Simulation summary

vdW-DF-cx gives dicalcium ferrite (Ca2Fe2O5) [Pnma, #62] a spin moment of Fe of 3.43 μB. In the lab, it shows an ordered moment of 4.5 μB (for Fe, 4.2 K).